crystal	symmetry	method	result	experiment
rhombohedral Mn3Ti3S8	R-3m, #166	DFT (r2SCAN)	modulus of rigidity (G) 29.1 GPa; elastic modulus 77.7 GPa; Poisson's coefficient ν 0.34; theoretical density 3.47 g/cm3; bulk modulus −V(∂P/∂V) 78.6 GPa; universal anisotropy factor AU 0.63	-
cubic ScRh6Ir	Fm-3m, #225	DFT (r2SCAN)	modulus of rigidity (G) 144 GPa; elastic modulus 365 GPa; Poisson's coefficient ν 0.26; theoretical density 12.5 g/cm3; bulk modulus −V(∂P/∂V) 258 GPa; universal anisotropy factor AU 0.38	-
K3Na2LiTeO6	Cc	DFT (r2SCAN)	modulus of rigidity (G) 32.8 GPa; elastic modulus 83.3 GPa; Poisson's coefficient ν 0.27; theoretical density 3.52 g/cm3; bulk modulus −V(∂P/∂V) 60.6 GPa; universal anisotropy factor AU 0.82	-
ZrNbFe4	F-43m	DFT (r2SCAN)	modulus of rigidity (G) 87.5 GPa; elastic modulus 220 GPa; Poisson's coefficient ν 0.26; theoretical density 7.89 g/cm3; bulk modulus −V(∂P/∂V) 151 GPa; universal anisotropy factor AU 0.05	-
orthorhombic K2MoO(O2)F4	Cmc21, #36	r2SCAN+rVV10	modulus of rigidity (G) 11 GPa; elastic modulus 29 GPa	-
Cs2SiTe4	C2/m	r2SCAN+rVV10	modulus of rigidity (G) 5.3 GPa; elastic modulus 14.2 GPa; Poisson's coefficient ν 0.32; theoretical density 4.44 g/cm3; bulk modulus −V(∂P/∂V) 13.3 GPa; universal anisotropy factor AU 3.7	-
Nb2PtGa	P21/m	DFT (r2SCAN)	modulus of rigidity (G) 59.2 GPa; elastic modulus 161 GPa; Poisson's coefficient ν 0.36; theoretical density 11.5 g/cm3; bulk modulus −V(∂P/∂V) 195 GPa; universal anisotropy factor AU 0.76	-
tetragonal Nb2RuPd	P4/mmm, #123	DFT (r2SCAN)	modulus of rigidity (G) 72.5 GPa; elastic modulus 195 GPa; Poisson's coefficient ν 0.35; theoretical density 10.2 g/cm3; bulk modulus −V(∂P/∂V) 210 GPa; universal anisotropy factor AU 0.72	-
monoclinic Al2TiCl8	P21/c, #14	r2SCAN+U+rVV10	modulus of rigidity (G) 6.7 GPa; elastic modulus 16.9 GPa; Poisson's coefficient ν 0.26; theoretical density 2.25 g/cm3; bulk modulus −V(∂P/∂V) 11.0 GPa; universal anisotropy factor AU 2.0	-
Sc2Ti2O5S2	I4/mmm	DFT (r2SCAN)	modulus of rigidity (G) 66.1 GPa; elastic modulus 174 GPa; Poisson's coefficient ν 0.31; theoretical density 3.64 g/cm3; bulk modulus −V(∂P/∂V) 156 GPa; universal anisotropy factor AU 0.51	-
orthorhombic Cd4SeS3	Pmn21, #31	DFT (r2SCAN)	modulus of rigidity (G) 16 GPa; elastic modulus 45 GPa	-
triclinic Ca16Cr15NbO48	P-1, #2	r2SCAN+U	modulus of rigidity (G) 106 GPa; elastic modulus 268 GPa	-
monoclinic C2H2KN5O2	P21/c, #14	r2SCAN+rVV10	modulus of rigidity (G) 6.9 GPa; elastic modulus 18.6 GPa; Poisson's coefficient ν 0.34; theoretical density 1.94 g/cm3; bulk modulus −V(∂P/∂V) 17.0 GPa; universal anisotropy factor AU 3.6	-
orthorhombic CrPd3Au2	Cmmm, #65	DFT (r2SCAN)	modulus of rigidity (G) 47.3 GPa; elastic modulus 129 GPa; Poisson's coefficient ν 0.37; theoretical density 13.5 g/cm3; bulk modulus −V(∂P/∂V) 162 GPa; universal anisotropy factor AU 1.6	-
tetragonal MgTaMoO6	P42nm, #102	r2SCAN+U	modulus of rigidity (G) 97.9 GPa; elastic modulus 252 GPa; Poisson's coefficient ν 0.28; theoretical density 6.54 g/cm3; bulk modulus −V(∂P/∂V) 194 GPa; universal anisotropy factor AU 0.93	-
Rb2B2Se7	C2/c	DFT (r2SCAN)	modulus of rigidity (G) 7 GPa; elastic modulus 19 GPa	-
Sr2MnS3	Pnma	DFT (r2SCAN)	modulus of rigidity (G) 29.6 GPa; elastic modulus 74.5 GPa; Poisson's coefficient ν 0.26; theoretical density 3.75 g/cm3; bulk modulus −V(∂P/∂V) 51.0 GPa; universal anisotropy factor AU 0.15	-
tetragonal HfTi2Ni9	P4/mmm, #123	DFT (r2SCAN)	modulus of rigidity (G) 102 GPa; elastic modulus 264 GPa; Poisson's coefficient ν 0.29; theoretical density 9.41 g/cm3; bulk modulus −V(∂P/∂V) 208 GPa; universal anisotropy factor AU 0.26	-
orthorhombic Fe5Co6Ga	Immm, #71	DFT (r2SCAN)	modulus of rigidity (G) 117 GPa; elastic modulus 295 GPa; Poisson's coefficient ν 0.26; theoretical density 8.47 g/cm3; bulk modulus −V(∂P/∂V) 203 GPa; universal anisotropy factor AU 0.50	-
NbCuGe2	P4/nmm	DFT (r2SCAN)	modulus of rigidity (G) 86.6 GPa; elastic modulus 219 GPa; Poisson's coefficient ν 0.26; theoretical density 8.27 g/cm3; bulk modulus −V(∂P/∂V) 152 GPa; universal anisotropy factor AU 0.18	-
rhombohedral AlSiS	R-3m, #166	r2SCAN+rVV10	modulus of rigidity (G) 27 GPa; elastic modulus 66 GPa	-
orthorhombic Y4Ni13C4	Cmmm, #65	DFT (r2SCAN)	modulus of rigidity (G) 70.2 GPa; elastic modulus 185 GPa; Poisson's coefficient ν 0.32; theoretical density 7.27 g/cm3; bulk modulus −V(∂P/∂V) 170 GPa; universal anisotropy factor AU 0.20	-
Cu2MgF8	P21/c	DFT (r2SCAN)	modulus of rigidity (G) 22.1 GPa; elastic modulus 56.3 GPa; Poisson's coefficient ν 0.27; theoretical density 3.85 g/cm3; bulk modulus −V(∂P/∂V) 37.9 GPa; universal anisotropy factor AU 2.1	-
Y2Zn2In	P4/mbm	DFT (r2SCAN)	modulus of rigidity (G) 34.3 GPa; elastic modulus 88.4 GPa; Poisson's coefficient ν 0.29; theoretical density 6.20 g/cm3; bulk modulus −V(∂P/∂V) 70.0 GPa; universal anisotropy factor AU 3.0	-
orthorhombic Pt2AgAu3	Amm2, #38	DFT (r2SCAN)	modulus of rigidity (G) 41 GPa; elastic modulus 114 GPa	-
tetragonal PdAg6Au	P4/mmm, #123	DFT (r2SCAN)	modulus of rigidity (G) 37.0 GPa; elastic modulus 101 GPa; Poisson's coefficient ν 0.36; theoretical density 11.6 g/cm3; bulk modulus −V(∂P/∂V) 118 GPa; universal anisotropy factor AU 1.1	-
orthorhombic Li2ZnBr4	Pnma, #62	r2SCAN+rVV10	modulus of rigidity (G) 12 GPa; elastic modulus 32 GPa	-
monoclinic ScMgAu4	C2/m, #12	DFT (r2SCAN)	modulus of rigidity (G) 36.7 GPa; elastic modulus 99.6 GPa; Poisson's coefficient ν 0.36; theoretical density 13.2 g/cm3; bulk modulus −V(∂P/∂V) 114 GPa; universal anisotropy factor AU 2.1	-
orthorhombic Ca3GaAs3	Pnma, #62	DFT (r2SCAN)	modulus of rigidity (G) 32.5 GPa; elastic modulus 80.0 GPa; Poisson's coefficient ν 0.23; theoretical density 4.01 g/cm3; bulk modulus −V(∂P/∂V) 49.2 GPa; universal anisotropy factor AU 0.11	density = 4.02 g/cm³ (orthorhombic, calculated from X-ray cell)
hexagonal Sc5Ge3S	P63/mcm, #193	DFT (r2SCAN)	modulus of rigidity (G) 69.0 GPa; elastic modulus 166 GPa; Poisson's coefficient ν 0.21; theoretical density 4.58 g/cm3; bulk modulus −V(∂P/∂V) 92.4 GPa; universal anisotropy factor AU 0.20	-
orthorhombic BaIr2Zn3	Cmcm, #63	DFT (r2SCAN)	modulus of rigidity (G) 24.0 GPa; elastic modulus 66.4 GPa; Poisson's coefficient ν 0.38; theoretical density 10.2 g/cm3; bulk modulus −V(∂P/∂V) 92.9 GPa; universal anisotropy factor AU 4.3	-
Sr3SiO5	Pa-3	DFT (PBEsol)	modulus of rigidity (G) 44 GPa; elastic modulus 115 GPa	-